First-principles data

crystal & symmetry & case & functional & C adsorption energy (RPBE) [eV] \\
\hline
Hf$_2$Co$_2$SnTe (hafnium cobalt tin telluride) & P-4m2, tetragonal & (112)-oriented surface & RPBE & 2.33 \\